Calculated properties

1. Ti5VC3 [C2/m]: r2SCAN incompressibility 154 GPa
2. Cs2TiSe4 [C2/m]: r²SCAN+rVV10 incompressibility 17 GPa